compound & space group & functional & resistivity times mean free path along worst axis [×10⁻¹⁶ Ω m²] \\
\hline
Tl3CdBr6 & P21/c & r2SCAN+rVV10 & 137 \\